Calculated properties

TbMgSn (space group I4/mmm) was studied in DFT (r2SCAN), where its principal EFG component Vzz at the Mg site equals 0.46 ×10²¹ V/m², its asymmetry parameter of the electric field gradient at Mg equals 0.38, its size of the Mg NMR quadrupolar coupling CQ equals 2.22 MHz, its highest NQR transition frequency for Mg equals 0.649 MHz, its principal EFG component Vzz at the Sn site equals 6.62 ×10²¹ V/m² and its asymmetry parameter of the electric field gradient at Sn equals 0.00.

Within r2SCAN+rVV10, Ba2TiTe4 (space group P2_1/m, No. 11) is found to have an energy above the hull (EAH) of 36 meV atom⁻¹, a cohesive energy (E_coh) of 4.30 eV atom⁻¹, a theoretical density of 5.25 g cm⁻³ and an E_form (SOC) of -1.521 eV atom⁻¹.

Mg4HgO5 (space group C2/m) was studied in GW (G₀W₀@r2SCAN), where its computed band gap equals 3.57 eV.

AgTiPS5 (space group P-1, No. 2) was studied in r2SCAN+rVV10, where its elastic constant C11 equals 85.3 GPa, its elastic constant C12 equals 9.0 GPa, its elastic constant C13 equals 12.7 GPa, its elastic constant C22 equals 22.4 GPa, its elastic constant C23 equals 14.2 GPa and its elastic constant C33 equals 37.1 GPa.

Within r2SCAN+rVV10 with HSE06 band edges, Li substituting for Pb in beta-PbO (space group Pbcm, No. 57) (remark: further charges may be stable) is found to have a transition level ε(0/-) measured from the VBM of 0.51 eV and a transition level ε(0/-) measured down from the CBM of 2.44 eV.

Within DFT (r2SCAN), Sc4Al3Si (space group Pmm2, No. 25) is found to have a plasma energy ħω_p of 3.16 eV, a root-mean-square Fermi velocity of 3.17 ×10⁵ m/s, an electrical resistivity times electron MFP of 16.5 ×10⁻¹⁶ Ω m², an ωp,min of 2.41 eV, an ωp,max of 4.11 eV and a product of resistivity and electron mean free path along the most favourable axis of 10.1 ×10⁻¹⁶ Ω m².

Rb2LaHgF8 (space group P-1, No. 2) was studied in DFT (r2SCAN), where its principal EFG component Vzz at the Rb site equals -7.48 ×10²¹ V/m², its asymmetry parameter of the electric field gradient at Rb equals 0.30, its size of the Rb NMR quadrupolar coupling CQ equals 24.1 MHz, its highest NQR transition frequency for Rb equals 12.2 MHz, its principal EFG component Vzz at the La site equals 17.7 ×10²¹ V/m² and its asymmetry parameter of the electric field gradient at La equals 0.55.

InGa3AlP5 (space group R3m) was studied in GFN1-xTB (tight binding), where its volume equals 22.8 A^3/atom.